Calculated properties

* MnAuPaO6 (space group P4_2nm, no. 102): r²SCAN+U energy above hull (E_hull) 199 meV atom⁻¹, mass density 8.30 g cm⁻³, SOC-corrected formation energy -2.039 eV/atom
* La2O2(SO4) (space group C2/c, no. 15): DFT-r2SCAN energy above hull (E_hull) 0.0 meV atom⁻¹, cohesive energy E_c 6.05 eV/atom, mass density 5.44 g cm⁻³ [expt.: density = 5.56 g/cm³ (directly measured, not X-ray density)]
* ordered K0.875Li0.125Si (space group Pa-3, no. 205): DFT-r2SCAN energy above hull (E_hull) 0.0 meV atom⁻¹, cohesive energy E_c 2.98 eV/atom, mass density 1.72 g cm⁻³
* Ac2SnI2 (space group R-3m, no. 166): r²SCAN+rVV10 energy above hull (E_hull) 0.0 meV atom⁻¹, cohesive energy E_c 4.22 eV/atom, mass density 6.23 g cm⁻³, SOC-corrected formation energy -1.401 eV/atom
* Eu6PoO12 (space group R-3, no. 148): DFT-r2SCAN energy above hull (E_hull) 0.0 meV atom⁻¹, cohesive energy E_c 5.33 eV/atom, mass density 7.78 g cm⁻³, SOC-corrected formation energy -2.721 eV/atom
* AlVO4 (space group C222_1, no. 20): DFT-r2SCAN energy above hull (E_hull) 40 meV atom⁻¹, cohesive energy E_c 6.09 eV/atom, mass density 1.89 g cm⁻³
* MgV4O10 (space group Pmm2, no. 25): r²SCAN+U energy above hull (E_hull) 87 meV atom⁻¹, mass density 3.49 g cm⁻³
* SrNiF4 (space group P2_1/c, no. 14): r²SCAN+U energy above hull (E_hull) 20 meV atom⁻¹, mass density 4.53 g cm⁻³
* FeTeS (space group Pmn2_1, no. 31): DFT-r2SCAN energy above hull (E_hull) 171 meV atom⁻¹, cohesive energy E_c 3.49 eV/atom, mass density 6.91 g cm⁻³, SOC-corrected formation energy -0.192 eV/atom
* AuIrF6 (space group P-1, no. 2): r²SCAN+rVV10 energy above hull (E_hull) 41 meV atom⁻¹, cohesive energy E_c 3.49 eV/atom, mass density 7.67 g cm⁻³, SOC-corrected formation energy -1.417 eV/atom
* Li4PoO4 (space group Cmcm, no. 63): DFT-r2SCAN energy above hull (E_hull) 23 meV atom⁻¹, cohesive energy E_c 3.94 eV/atom, mass density 4.95 g cm⁻³, SOC-corrected formation energy -1.666 eV/atom
* KPbTbCl6 (space group P-31c): r²SCAN+rVV10 (remark: 4f levels left out) energy above hull (E_hull) 51 meV atom⁻¹, mass density 3.59 g cm⁻³, SOC-corrected formation energy -2.157 eV/atom
* ordered Cs0.4Na0.6Cl (space group Immm, no. 71): r²SCAN+rVV10 energy above hull (E_hull) 61 meV atom⁻¹, cohesive energy E_c 3.32 eV/atom, mass density 2.80 g cm⁻³
* C11H8N4O7 (space group P-1, no. 2): r²SCAN+rVV10 energy above hull (E_hull) 529 meV atom⁻¹, cohesive energy E_c 4.90 eV/atom, mass density 1.72 g cm⁻³
* Cs6ZnBr8 (space group R-3, no. 148): r²SCAN+rVV10 energy above hull (E_hull) 91 meV atom⁻¹, cohesive energy E_c 3.01 eV/atom, mass density 4.16 g cm⁻³
* CdNi2Cl6 (space group P-31m, no. 162): r²SCAN+U+rVV10 energy above hull (E_hull) 18 meV atom⁻¹, mass density 3.77 g cm⁻³
* K2HoWO4(PO4) (space group Ibca): DFT-r2SCAN (remark: 4f levels left out) energy above hull (E_hull) 0.0 meV atom⁻¹, mass density 4.76 g cm⁻³, SOC-corrected formation energy -2.823 eV/atom
* EuAlF6 (space group Fm-3m, no. 225): DFT-r2SCAN energy above hull (E_hull) 62 meV atom⁻¹, cohesive energy E_c 5.25 eV/atom, mass density 3.70 g cm⁻³
* ordered ZnTe0.25Se0.75 (space group R3m, no. 160): r²SCAN+rVV10 energy above hull (E_hull) 23 meV atom⁻¹, cohesive energy E_c 2.90 eV/atom, mass density 5.46 g cm⁻³, SOC-corrected formation energy -0.728 eV/atom
* RbBe2NpCl8 (space group R-3, no. 148): r²SCAN+rVV10 energy above hull (E_hull) 57 meV atom⁻¹, cohesive energy E_c 4.06 eV/atom, mass density 3.47 g cm⁻³, SOC-corrected formation energy -2.034 eV/atom
* C10H10F2O4S2 (space group P-1, no. 2): r²SCAN+rVV10 energy above hull (E_hull) 285 meV atom⁻¹, cohesive energy E_c 4.71 eV/atom, mass density 1.79 g cm⁻³
* Cs7Au5O2 (space group Immm): DFT-r2SCAN energy above hull (E_hull) 0.0 meV atom⁻¹, cohesive energy E_c 2.67 eV/atom, mass density 6.44 g cm⁻³, SOC-corrected formation energy -0.665 eV/atom
* CrTaO4 (space group P2/c, no. 13): r²SCAN+U energy above hull (E_hull) 0.0 meV atom⁻¹, mass density 7.69 g cm⁻³, SOC-corrected formation energy -2.877 eV/atom
* Sr4NiRe2O12 (space group R-3m, no. 166): r²SCAN+U energy above hull (E_hull) 0.0 meV atom⁻¹, mass density 6.85 g cm⁻³, SOC-corrected formation energy -2.542 eV/atom
* KPuH2Br8 (space group P-1): r²SCAN+rVV10 energy above hull (E_hull) 62 meV atom⁻¹, cohesive energy E_c 2.80 eV/atom, mass density 4.10 g cm⁻³, SOC-corrected formation energy -1.058 eV/atom
* KFeMo2O8 (space group C2/c, no. 15): r²SCAN+U energy above hull (E_hull) 0.0 meV atom⁻¹, mass density 3.47 g cm⁻³ [expt.: KFeMo2O8 (P-3c1): density = 3.48 g/cm³ (X-ray density)]
* Mo2O4(P2O7) (space group Pnma, no. 62): DFT-r2SCAN energy above hull (E_hull) 17 meV atom⁻¹, cohesive energy E_c 5.46 eV/atom, mass density 3.36 g cm⁻³
* TlAsF6 (space group R-3, no. 148): DFT-r2SCAN energy above hull (E_hull) 0.0 meV atom⁻¹, cohesive energy E_c 3.61 eV/atom, mass density 5.39 g cm⁻³, SOC-corrected formation energy -2.309 eV/atom
* AgSc(SeO4)2 (space group R-3, no. 148): DFT-r2SCAN energy above hull (E_hull) 43 meV atom⁻¹, cohesive energy E_c 4.18 eV/atom, mass density 4.57 g cm⁻³
* LiMgMoF6 (space group P-31c, no. 163): r²SCAN+U energy above hull (E_hull) 20 meV atom⁻¹, mass density 3.99 g cm⁻³
* TlPbBiCl6 (space group P-31c, no. 163): r²SCAN+rVV10 energy above hull (E_hull) 60 meV atom⁻¹, cohesive energy E_c 3.03 eV/atom, mass density 4.62 g cm⁻³, SOC-corrected formation energy -1.163 eV/atom
* Rb2PaU2Se6 (space group C2/m, no. 12): r²SCAN+rVV10 energy above hull (E_hull) 17 meV atom⁻¹, cohesive energy E_c 4.96 eV/atom, mass density 5.97 g cm⁻³, SOC-corrected formation energy -1.604 eV/atom